Computed values

| Compound | Space group | Case | Functional | Defect formation energy E^f for a mid-gap Fermi level [eV] |
|---|---|---|---|---|
| AgGeSiP3 | Cm | Si vacancy, in the growth that favours it most | r2SCAN with HSE06 band edges | 0.53 |